SrIrIn2 in Cmcm; r²SCAN; volume of the conventional unit cell (Z = 4) 388.4 Å³
SrLa2Cu2O6 in I4/mmm; PBE+D3; cell volume V 294.6 Å³; number of formula units Z 2; volume per atom 13.39 Å³
ZnSc2O in R3m; r2SCAN+rVV10; cell volume V (hexagonal axes, 12 atoms) 182.9 Å³
Fe8Rh3Pd in I4/mmm; r²SCAN; unit cell volume 310.8 Å³; number of atoms in the cell 24
Sr3Ga5 in Cmcm; r²SCAN; conventional cell volume 806.4 Å³; number of formula units Z 4
MnZnSi in I4/mmm; GGA-PBEsol; volume of the conventional unit cell 157.5 Å³; number of atoms in the cell 12
Ag3ZnIn2 in P4/mmm; r²SCAN; unit cell volume 112.8 Å³; number of formula units Z 1; volume per atom 18.79 Å³
UCoP2 in P4/nmm; PET-OMat-S (machine-learned potential); cell volume V (Z = 2) 125.5 Å³